Calculated properties

Fe$_2$As$_3$ (R-3c) | r2SCAN meta-GGA | enthalpy of formation 0.0 eV atom⁻¹
KNaMnH6 (P42/mmc) | AM05 | magnetization M 0.3 μB per atom
Rh(C) alloy at 550 K | r2SCAN meta-GGA | ΔG$_{seg}$ at grain boundaries -0.629 eV | minimum segregation energy -1.012 eV | volume change per dissolved impurity atom 8.198 Å³
Tl$_5$PuTe$_4$ (C2/m) | r2SCAN+rVV10 | nearest-neighbour Pu–Te distance 3.11 Å | nearest-neighbour Tl–Te distance 3.18 Å | shortest Tl–Tl distance 3.41 Å
InGa$_3$Se$_4$ (Pmm2), neutral Ga-on-In antisite, 32 atoms per supercell | HSE06+D3(BJ) | calculated maximum bandgap in the neighbourhood of the Fermi energy 1.152 eV | calculated E$_{LUMO}$ − E$_{HOMO}$ 1.152 eV
(SnO$_2$)$_{0.71}$(Ga$_2$O$_3$)$_{0.183}$(WO$_3$)$_{0.107}$ glass | r2SCAN+rVV10 (remark: a learned potential made the glass; this method failed its lab check; its conductivities tend to be low) | harmonic Allen-Feldman heat conductivity at room temperature 0.795 W/(m·K) | thermal diffusivity (300 K) 0.322 mm²/s
Li$_2$Cr(CO$_3$)(PO$_4$) (P2$_1$) | r2SCAN+U | mean local plus induced spin moment per Cr atom 3 μ_B
Mg$_2$ZnWN$_4$ (I-42m) | r2SCAN meta-GGA | magnitude of the N quadrupole coupling constant 0.982 MHz | frequency of the uppermost N NQR line 0.742 MHz